DFT results

According to DFT-PBEsol, Mn2Bi (P4/nmm) (remark: not the ground state) has an elastic constant C11 of 104.9 GPa, an elastic constant C12 of 56.39 GPa, an elastic constant C13 of -26.33 GPa, an elastic constant C33 of -270.5 GPa, an elastic constant C44 of 33.90 GPa and a largest spin moment on one atom of 2.939 μB.